With DFT-r2SCAN, we obtain for BaUO2F4 (I-4) a unit cell volume of 348.2 Å³ and a number of formula units Z of 2.

With DFT-r2SCAN, we obtain for AgGaSi3H2Br3 (P-1) a unit-cell volume of 455.0 Å³ and a number of atoms in the cell of 20.